{"compound": "cubic LiRhO2", "method": "r2SCAN+rVV10", "mass density [g/cc]": 6.26, "E_hull (compound itself excluded from the hull) [meV/atom]": 9, "atomization energy per atom [eV atom⁻¹]": 4.73}